{"compound": "Ba2Pd2Si", "space_group": "Fdd2", "method": "r2SCAN", "volume of the conventional unit cell [Å³]": 1036, "number of atoms in the cell": 40, "volume per atom [Å³]": 25.90}
{"compound": "ZnGa2SnN4", "space_group": "Pm", "method": "LDA", "unit cell volume (Z = 1) [Å³]": 96.81}
{"compound": "Ta2VGe6", "space_group": "C222", "method": "r2SCAN+rVV10", "cell volume V (18 atoms) [Å³]": 279.7}
{"compound": "PtCu2Al", "space_group": "Fm-3m", "method": "r2SCAN", "unit cell volume (16 atoms) [Å³]": 209.5, "volume per atom [Å³]": 13.09}
{"compound": "GeZrO4", "space_group": "P2_1/c", "method": "MACE-MPA-0 (machine-learned potential)", "unit cell volume [Å³]": 137.2, "number of formula units Z": 2}
{"compound": "Be2Mn2Al3Ir5Se16", "space_group": "P2/m", "method": "r2SCAN", "cell volume (Z = 1) [Å³]": 567.6}
{"compound": "Ru2CoRh3", "space_group": "P3m1", "method": "PET-OMat-S (machine-learned potential)", "volume of the unit cell [Å³]": 80.98, "number of formula units Z": 1, "volume per atom [Å³]": 13.50}
{"compound": "Ti2SeS", "space_group": "Imm2", "method": "PET-MAD-S 1.6 (machine-learned potential)", "unit cell volume [Å³]": 128.0, "number of formula units Z": 2}
{"compound": "La4ZnCdAs8", "space_group": "I-42m", "method": "PBEsol", "cell volume [Å³]": 666.6, "number of formula units Z": 2}
{"compound": "wurtzite aluminum phosphide", "method": "PBE", "unit cell volume (Z = 2) [Å³]": 83.48}
{"compound": "Y2Au3Al5", "space_group": "Ibam", "method": "r2SCAN", "unit cell volume (40 atoms) [Å³]": 774.4}
{"compound": "NbWMo2", "space_group": "P4/mmm", "method": "rSCAN", "cell volume V [Å³]": 64.78, "number of formula units Z": 1}
{"compound": "TaWC2", "space_group": "P6_3/mmc", "method": "r2SCAN", "cell volume (Z = 4) [Å³]": 173.0}
{"compound": "ScV4C4", "space_group": "I4/m", "method": "r2SCAN", "volume of the unit cell [Å³]": 194.0, "number of formula units Z": 2}
{"compound": "La3As2Se", "space_group": "Immm", "method": "r2SCAN", "cell volume (12 atoms) [Å³]": 351.7}
{"compound": "FeGa2S4", "space_group": "P-42m", "method": "PET-OMat-S (machine-learned potential)", "remark": "not the ground state", "unit cell volume [Å³]": 148.3, "number of atoms in the cell": 7}
{"compound": "HfZrN2", "space_group": "C2/m", "method": "PET-OMAD-S (machine-learned potential)", "cell volume [Å³]": 185.1, "number of atoms in the cell": 16}
{"compound": "ferroelectric LiNbO3", "space_group": "R3c", "method": "PET-OMat-S (machine-learned potential)", "unit cell volume (hexagonal axes, Z = 6) [Å³]": 331.7}
{"compound": "Ni2CuSn", "space_group": "F-43m", "method": "PBE", "unit-cell volume (Z = 4) [Å³]": 216.5}
{"compound": "gadolinium monosulfide (GdS)", "space_group": "Fm-3m", "method": "PBEsol", "remark": "not the ground state", "unit cell volume [Å³]": 168.5, "number of atoms in the cell": 8}
{"compound": "Fe4GeSi3", "space_group": "R3", "method": "PET-OMat-S (machine-learned potential)", "cell volume (hexagonal axes) [Å³]": 272.9, "number of formula units Z": 3}
{"compound": "NbCo", "space_group": "P-6m2", "method": "LDA", "volume of the unit cell (2 atoms) [Å³]": 27.01, "volume per atom [Å³]": 13.50}
{"compound": "Ti5MoRu4", "space_group": "P4/mmm", "method": "r2SCAN", "volume of the conventional unit cell [Å³]": 146.8, "number of atoms in the cell": 10}
{"compound": "Cs2AgAlC6", "space_group": "Amm2", "method": "r2SCAN", "unit cell volume [Å³]": 455.6, "number of atoms in the cell": 20, "volume per atom [Å³]": 22.78}